DFT results

MgZnO2 [#122], T/K = 300 / r2SCAN meta-GGA / phonon thermal conductivity (κ_ph) 30 W/(m K) / phonon thermal conductivity of the isotopically pure crystal 31 W/(m K) / lattice thermal conductivity at a grain size of 100 nm 14 W/(m K) / thermal diffusivity α (lattice only) 11 mm²/s / isochoric heat capacity per unit volume 2.67 MJ/(m³ K) / heat-capacity-weighted mean anharmonic linewidth relative to frequency (%) 0.83
InB3P2As2 [#156] / HSE06 hybrid DFT / lowest ω_opt(Γ) (< 0 if imaginary) 33.79 1/cm
AuInMoS4 [#14] / r2SCAN+rVV10 / crystallographic density D_x 5.70 g/cm³ / energy relative to the most stable decomposition products 55 meV per atom / cohesion energy 4.20 eV/atom
Ag2SnP2 [P-3m1] / AM05 / computed band gap 0.00 eV